According to GFN1-xTB (tight binding), NbTi5C6 (space group P-3m1) (+3% uniaxial strain along [0001]) has a lowest optical phonon at the zone centre (negative if imaginary) of 90.99 cm⁻¹.